D022 NbPd₃ / r2SCAN / ωp 4.5 eV / vF,rms 0.51 ×10⁶ m/s / Fermi-level density of states g(EF) summed over spin 0.45 per eV per atom / electron–phonon mass-enhancement parameter λ 0.25 / transport electron-phonon coupling constant 0.24 / λtr-weighted median phonon energy 18 meV